melt-quenched amorphous Ba–O–Bi–Si (11.2 at.% Ba, 61.4 at.% O, 9.1 at.% Bi and 18.3 at.% Si) | r²SCAN+rVV10 (remark: a learned potential made the glass; this method failed its lab check; its conductivities tend to be low) | Allen–Feldman thermal conductivity κ<sub>AF</sub> at T = 100 K 0.279 W/m-K | Allen–Feldman thermal conductivity κ<sub>AF</sub> at T = 150 K 0.345 W/m-K | Allen–Feldman thermal conductivity κ<sub>AF</sub> at T = 200 K 0.389 W/m-K | Allen–Feldman thermal conductivity κ<sub>AF</sub> at T = 250 K 0.420 W/m-K | Allen–Feldman thermal conductivity κ<sub>AF</sub> at T = 400 K 0.476 W/m-K | Allen–Feldman thermal conductivity κ<sub>AF</sub> at T = 500 K 0.497 W/m-K
C<sub>3</sub>H<sub>5</sub>N<sub>3</sub>S (P2<sub>1</sub>/c, no. 14) | r²SCAN+rVV10 | mean net atomic charge of C from Bader analysis 0.53 e | mean net atomic charge of H from Bader analysis 0.24 e | mean net atomic charge of N from Bader analysis -0.99 e | mean net atomic charge of S from Bader analysis 0.20 e
TmPdAs (Pnma, no. 62) | r2SCAN meta-GGA | V/N 18.5 Å3/atom
Tl<sub>3</sub>PaV<sub>2</sub>Te<sub>6</sub> (C2/m, no. 12) | r²SCAN+rVV10 | calculated minimum direct band gap 0.63 eV | calculated band gap with SOC 0.50 eV
melt-quenched amorphous SiCNO (atomic ratio Si:C:N:O = 24:52:14:10, mass density 2.413 g cm⁻³) | r²SCAN+rVV10 (remark: a learned potential made the glass; this method failed its lab check; its conductivities tend to be low) | Allen–Feldman thermal conductivity κ<sub>AF</sub> at 300 K 1.15 W/m-K | α(300 K) 0.630 mm²/s
Sr<sub>2</sub>AlGe<sub>3</sub> (Pnma, no. 62) | r2SCAN meta-GGA | V/N 25.7 Å3/atom
monoclinic HfO<sub>2</sub>, (Cu<sub>i</sub> + C<sub>O</sub>) complex | HSE06 hybrid DFT (remark: C_O–Cu_i(+5) may not be converged; the host may rearrange around C_O–Cu_i(+4); a level of C_O–Cu_i may be missing) | (4+/5+) level relative to the valence band maximum 2.48 eV | (4+/5+) level's depth below the conduction band minimum 3.20 eV
Ca(SCN)2 (C2/c) | r2SCAN meta-GGA | √⟨u_a²⟩ of Ca at 298 K 0.134 Å | b-axis RMS displacement of Ca at 298 K 0.109 Å | rms vibrational amplitude of calcium in the c direction at 298 K 0.107 Å | √⟨u_a²⟩ of C at 298 K 0.126 Å | b-axis RMS displacement of C at 298 K 0.111 Å | rms vibrational amplitude of carbon in the c direction at 298 K 0.113 Å
C4H8CuN2O6 (P21/c) | r²SCAN+U+rVV10 | electric field gradient V<sub>zz</sub> at N -5.16 ×10²¹ V/m² | N quadrupolar asymmetry parameter η<sub>Q</sub> 0.34 | magnitude of the N quadrupole coupling constant 2.55 MHz | highest zero-field quadrupole resonance frequency of the N nuclei 2.13 MHz | electric field gradient V<sub>zz</sub> at Cu -20.2 ×10²¹ V/m² | Cu quadrupolar asymmetry parameter η<sub>Q</sub> 0.20
ScAlO<sub>3</sub> perovskite (Pnma, no. 62), Ti<sub>Sc</sub> center, sublattice concentration 1/8 | r2SCAN meta-GGA | substitution energy 2.33 eV
SrIr<sub>2</sub>GaSn (P4/nmm, no. 129) | r2SCAN meta-GGA | heat of formation -0.57 eV atom⁻¹
Ba<sub>3</sub>NbF<sub>10</sub> (Cmcm, no. 63) | r2SCAN meta-GGA | effective electron mass in the b direction 7.1 mₑ | m<sub>e</sub>*[100] 9.7 mₑ | electron effective mass along c 23 mₑ
Zn<sub>4</sub>GeSe<sub>5</sub> (I4, no. 79) | r2SCAN meta-GGA | lowest optical-branch frequency at the BZ center (negative for an imaginary mode) 55.50 cm^-1
PdAu<sub>15</sub> (P-6m2, no. 187) | r2SCAN meta-GGA | real relative permittivity (n² − k²) at 633 nm -8.5 | absorptive part ε<sub>2</sub> of the complex permittivity for 633 nm light 6.7
Bi<sub>3</sub>CuO<sub>6</sub> (P2/m, no. 10) | HSE06 hybrid DFT | calculated minimum direct band gap 1.59 eV | calculated band gap with SOC 1.44 eV | calculated min. direct gap (incl. SOC) 1.55 eV
Tl3Cu3Ta2S8 (C2), Mg on Cu's site, site 4c at 0.13 0.25 0.68, in the growth that favours it most | r²SCAN+rVV10 with HSE06 band edges (remark: further charges may be stable) | formation energy in the +1 charge state with the Fermi level at the valence band maximum 0.15 eV | formation energy in the 0 charge state with the Fermi level at the valence band maximum 2.28 eV | formation energy in the -1 charge state with the Fermi level at the valence band maximum 4.94 eV
La<sub>4</sub>Pd<sub>3</sub>Au<sub>5</sub> (Pm, no. 6) | r2SCAN meta-GGA | La 5d partial density of states at the Fermi level per eV per La atom 0.76 | La 4f partial density of states at the Fermi level per eV per La atom 0.089 | Pd 4d partial density of states at the Fermi level per eV per Pd atom 0.10 | Au 5d partial density of states at the Fermi level per eV per Au atom 0.046
PrBO<sub>3</sub> (Pnma, no. 62) | r2SCAN meta-GGA | highest phonon frequency ω<sub>max</sub> 1403 cm^-1 | ω<sub>LO</sub>,max at Γ 1403 cm^-1 | average phonon wavenumber 496 cm^-1 | Debye temperature from the mean phonon frequency 951 K | largest frequency gap in the phonon band structure 295 cm^-1 | energy of zero-point lattice vibrations 92.2 meV/atom
LaSc<sub>2</sub>Ru (P4/mmm, no. 123) | r2SCAN meta-GGA | V/N 23.7 Å3/atom
Mg4ZnSe5 (R3m), interstitial Se, in the growth that favours it most | r²SCAN+rVV10 with HSE06 band edges (remark: further charges may be stable) | formation energy for E<sub>F</sub> in the middle of the band gap 1.62 eV
Au<sub>2</sub>Ag (I4<sub>1</sub>/amd, no. 141), V<sub>Au</sub><sup>0</sup> center (next to 4 Ag and 8 Au), 24-atom simulation cell | SOGGA | density of states within about 0.4 eV of the Fermi energy 0.318 states/eV per atom
TaW (Cmme, no. 67) | r2SCAN meta-GGA | DOS at the Fermi level (SOC included) 0.72 per eV per atom | cohesive energy including spin-orbit coupling 7.60 eV atom⁻¹
Y3Pt4In2 (C2/m) | r2SCAN meta-GGA | absorption cross section per unit volume of a small sphere in water from 400 to 700 nm 23 μm²/μm³ | absorption cross section per unit volume of a small sphere in water from 700 to 1350 nm 5.5 μm²/μm³
RbNa<sub>2</sub>CrH<sub>6</sub> (Pnnm, no. 58) | r2SCAN meta-GGA | V/N 13.5 Å3/atom
Cu<sub>5</sub>FeCl<sub>12</sub> (P-1, no. 2) | r²SCAN+U+rVV10 | energy above the convex hull 10 meV/atom | calculated density 3.50 g/cm3
LaRhGa2Si (Imm2) | r2SCAN meta-GGA | real relative permittivity (n² − k²) at 633 nm 5.6 | absorptive part ε<sub>2</sub> of the complex permittivity for 633 nm light 21
U<sub>2</sub>RhC<sub>2</sub> (I4/mmm, no. 139) | r2SCAN meta-GGA | R at λ = 450 nm 50 % | R at λ = 550 nm 49 % | R at λ = 633 nm 51 % | R at λ = 650 nm 52 %
La<sub>4</sub>InGa<sub>3</sub>O<sub>12</sub> (P-1, no. 2) | r²SCAN+rVV10 | electron band mass 0.51 mₑ
Zn3InGaO6 (Cm) | r²SCAN shifted to the HSE06 gap | n(0) 1.92 | ε<sub>inf</sub> 3.70 | real refractive index (589 nm) 1.98 | double refraction at long wavelengths 0.009 | Δn at 589 nm 0.005 | absorption threshold for vertical transitions at α = 1 μm⁻¹ 2.86 eV
Ta<sub>5</sub>Mn<sub>24</sub> (I-43m, no. 217) | r2SCAN meta-GGA | Ta 5d partial density of states at the Fermi level per eV per Ta atom 0.73 | Mn 3d partial density of states at the Fermi level per eV per Mn atom 0.57
Cs3Np3ZrSe8 (R-3m) | r²SCAN+rVV10 | atomization energy per atom 4.73 eV atom⁻¹ | calculated density 5.86 g/cm3 | formation energy with SOC -1.708 eV atom⁻¹
ZrSe2 on phosphorene | r²SCAN+rVV10 with HSE06 band edges | conduction-band edge of ZrSe<sub>2</sub> above that of phosphorene -1.00 eV